* BBiO3 in P21/c, monoclinic: HSE06+D3 calculated band gap 4.47 eV
* Ga2MgS4 in I-4, tetragonal: HSE06 calculated band gap 3.91 eV
* BaMgO2 in P4/nmm: DD-r²SCANH calculated band gap 5.39 eV
* Co3La2NiP4 in P-4m2, tetragonal: r2SCAN calculated band gap 0.00 eV
* InS5Y7 in Cmcm, orthorhombic: HSE06 calculated band gap 0.00 eV
* Nb2NiO6 in Cmmm, orthorhombic: PBEsol+DMFT (remark: not the ground state; doubtful: differences from other cells or methods may come from unequal k-meshes, smearings or other settings) calculated band gap 2.50 eV [expt.: Nb2NiO6 (columbite-type orthorhombic, Pbcn): band gap 2.2 eV]
* Bi4MgTe7 in P-3m1, trigonal: HSE06+D3 calculated band gap 0.77 eV
* B5N4Sb in Imm2, on the lattice of B5N4As: GFN1-xTB (tight binding) calculated band gap 0.00 eV
* LaMnNi4 in Cmmm, orthorhombic: r2SCAN calculated band gap 0.00 eV
* AsGaNaSbSr3Te2 in P21/c, monoclinic: HSE06 calculated band gap 1.68 eV
* AsSe3Tl3 in R3m, rhombohedral: DD-r²SCANH with spin-orbit coupling calculated band gap 1.07 eV [expt.: band gap 1.3 eV]
* GeBiTe3 in R-3, on the lattice of SiBiTe3: rVV10 (remark: doubtful: the gap is so narrow that the bands may be crossed or inverted) calculated band gap 0.11 eV